Simulation summary

When Bi6CoO16S2 (C2, #5) is calculated with r²SCAN+U and HSE06, the elastic constant C11 is 70.8 GPa, the elastic constant C12 is 27.4 GPa, the elastic constant C13 is 44.1 GPa, the elastic constant C22 is 89.1 GPa, the elastic constant C23 is 28.3 GPa and the elastic constant C33 is 115 GPa.

When CuIrRhBa (R3m, #160) is calculated with r²SCAN, the size of the spin moment per rhodium atom with spin-orbit interaction included is 0.50 μ_B, the size of the spin moment per iridium atom with spin-orbit interaction included is 0.47 μ_B and the total spin magnetic moment with spin-orbit coupling is 0.92 μB per formula unit.

We ran r²SCAN with HSE06 band edges on RhGe on 6H-SiC(000-1) (remark: this method failed its lab check) and found that its E_c − E_F at the interface is 0.91 eV and its E_F − E_v at the interface is 2.00 eV.

We ran r²SCAN on CdSr3O4 (Pm-3m, #221) and found that its volume is 16.1 Å^3/atom.

We ran r²SCAN on Ni3PtGa4 (R3) (remark: metallic, and in good metals electrons carry most of the heat) and found that its electronic thermal conductivity κ_e at 300 K estimated using the Wiedemann-Franz law is 31 W/(m K), its bulk-to-shear modulus ratio is 2.52, its longitudinal sound velocity is 4.99 km/s, its shear sound velocity is 2.54 km/s, its mean sound velocity v_m is 2.85 km/s, its θ_D is 360 K and its minimum phonon thermal conductivity is 1.0 W/(m K).

When Bi3AgPd4Ba2 (P-4m2, #115) is calculated with r²SCAN+rVV10, the CIE 1976 lightness is 73, the CIELAB a* (+ red, − green) is 1, the yellowness (b*) is 10 and the metric chroma C*_ab is 10.

When TaAuS2 (P-6m2, #187) is calculated with r²SCAN, the plasma frequency ω_p is 1.38 eV, the RMS Fermi velocity is 3.87 ×10⁵ m/s, the figure of merit ρ_0λ is 104 ×10⁻¹⁶ Ω m², the minimum plasma frequency is 1.34 eV, the maximum Drude plasma frequency is 1.45 eV and the ρ × λ (best axis) is 103 ×10⁻¹⁶ Ω m².

When Sr3Ag4Sb4 (Immm) is calculated with r²SCAN+rVV10, the mean interband ε″ (800–2500 nm) is 5.9.

When RuFeSr2O6 (Fm-3m, #225) is calculated with HSE06, the calculated bandgap energy is 2.31 eV.

When Cl substituting for O (site 1 of 6) in WMoO6 (Pm) (1 in 24) is calculated with r²SCAN+rVV10 (remark: doubtful: the moment doesn't fit the electron count, so bands are partly filled on this k-mesh), the cell spin magnetic moment is 0.775 μ_B and the largest single-site spin moment (m_max) is 0.207 μ_B.

We ran r²SCAN+rVV10 on Ag5LaTe4 (Immm, #71) and found that its occupied Te 5s band center relative to the valence band maximum is -11.59 eV, its number of electrons in occupied 5p states per Te atom is 4.7 and its occupied Te 5p band center relative to the valence band maximum is -3.03 eV.

When CaSrO2 (I41/amd, #141) is calculated with r²SCAN, the energy spacing of the two uppermost valence bands is 0.00 eV.